{"compound": "Rb2K12Se7", "space_group": "R-3", "method": "r²SCAN", "cell volume (hexagonal axes) [Å³]": 2432, "number of formula units Z": 3, "volume per atom [Å³]": 38.60}
{"compound": "AlN", "space_group": "Fm-3m", "method": "PBE+D3", "volume of the unit cell (Z = 4) [Å³]": 66.25}
{"compound": "RuHf3Sr4O12", "space_group": "P4/mmm", "method": "SevenNet-0 (machine-learned potential)", "cell volume V (Z = 1) [Å³]": 276.9}
{"compound": "Nb2MoGa2", "space_group": "P4/mbm", "method": "PBEsol", "unit cell volume [Å³]": 158.5, "number of formula units Z": 2}
{"compound": "TiHf2GeO8", "space_group": "Cm", "method": "r²SCAN", "volume of the conventional unit cell (Z = 2) [Å³]": 310.4, "volume per atom [Å³]": 12.93}
{"compound": "SiGe3", "space_group": "P3m1", "method": "PBEsol", "cell volume [Å³]": 175.9, "number of formula units Z": 2}
{"compound": "Cu2BaO2", "space_group": "I41/amd", "method": "rigid-ion Morse (force field)", "remark": "doubtful: it relaxed to a cell whose proportions differ from the given one's by over 8%", "cell volume V (Z = 4) [Å³]": 320.9, "volume per atom [Å³]": 16.05}
{"compound": "VSrN2", "space_group": "P21/c", "method": "vdW-DF-cx", "remark": "doubtful", "conventional cell volume [Å³]": 233.8, "number of atoms in the cell": 16}
{"compound": "CdSiN2", "space_group": "P3m1", "method": "PBEsol", "volume of the unit cell [Å³]": 48.18, "number of atoms in the cell": 4}
{"compound": "TiHf7O16", "space_group": "P2", "method": "r²SCAN", "unit-cell volume [Å³]": 287.3, "number of atoms in the cell": 24}
{"compound": "PdTeSe", "space_group": "P3m1", "method": "PBEsol", "unit-cell volume (3 atoms) [Å³]": 64.33}
{"compound": "β-tridymite silica", "space_group": "P63/mmc", "method": "PET-OMat-S (machine-learned potential)", "volume of the unit cell (Z = 4) [Å³]": 207.4}